| Compound | Symmetry | Theory | Remark | Result |
|---|---|---|---|---|
| ReFeAl₄ | F222, no. 22 | r2SCAN | - | volume of the unit cell (Z = 4) 331.7 Å³; volume per atom 13.82 Å³ |
| SnSi₃ | P4̄m2, no. 115 | PET-MAD-S 1.6 (machine-learned potential) | - | unit cell volume 93.95 Å³; number of atoms in the cell 4 |
| L12 Fe3Pt | Pm-3m | PET-OMat-S (machine-learned potential) | - | conventional cell volume (Z = 1) 52.23 Å³ |
| CsCl-type titanium aluminide | - | EAM (force field) | - | cell volume V (2 atoms) 35.24 Å³ |
| Ag₇PbP₃S₁₂ | P2₁/c, no. 14 | BEEF-vdW | it relaxed far from the starting structure | unit-cell volume (92 atoms) 2166 Å³ |
| GaAlO3 | Cm | PBE | - | unit cell volume (20 atoms) 205.8 Å³ |
| WRuCu₂ | P4/mmm, no. 123 | PBEsol | - | volume of the conventional unit cell (Z = 1) 52.08 Å³ |
| LaPt₅ | P6/mmm, no. 191 | r2SCAN | - | cell volume (6 atoms) 112.0 Å³ |
| ScPd₅Sn | P4/mmm, no. 123 | r2SCAN | - | cell volume V (7 atoms) 119.8 Å³ |
| ZrHf₂Se₃S₃ | Cm, no. 8 | SevenNet-0+D3(BJ) (machine-learned potential) | - | unit cell volume (18 atoms) 412.6 Å³ |
| V₃Mo | P4/mmm, no. 123 | HSE06 | - | volume of the conventional unit cell (4 atoms) 54.30 Å³; volume per atom 13.58 Å³ |
| K₂SeBr₄ | I4/mmm, no. 139 | r2SCAN+rVV10 | - | cell volume 466.2 Å³; number of atoms in the cell 14 |